[HSE] CsCl-type IrAl: conventional cell volume (2 atoms) = 26.58 Å³